{"compound": "Th3Sb4", "space_group": "I-43d", "system": "temperature: 600, bands: hse06, carriers: electrons, doping: 19", "method": "AMSET without the carriers' screening of phonons (r2SCAN's bands fitted to HSE06's, with spin-orbit coupling)", "n-type Seebeck coefficient S (10¹⁹ cm⁻³, 600 K, AMSET) [μV/K]": -52, "AMSET-calculated power factor (PF) at 600 K, maximised over electron concentration [μW/(cm K²)]": 32.9, "peak n-type thermoelectric power factor S²σ at 600 K along the most favorable axis, from AMSET [μW/(cm K²)]": 32.9, "AMSET n-type PF_best/PF_worst at 600 K and the optimal doping for the best axis": 1.0, "peak dimensionless figure of merit for electron carriers at 600 K with an assumed phonon thermal conductivity κ_ph": 0.45}